First-principles data

| Formula | Space group | Functional | Remark | Magnetic moment per formula unit [μB] |
|---|---|---|---|---|
| Na<sub>2</sub>VO<sub>2</sub> | P-3m1 | r²SCAN | - | 0.00 |
| CaMn7O12 | Im-3 | r²SCAN | not the ground state | 27.0 |
| KTlF2 | R-3m | r²SCAN | - | 0.00 |
| GdYB<sub>8</sub> | Cmmm | r²SCAN | - | 0.00 |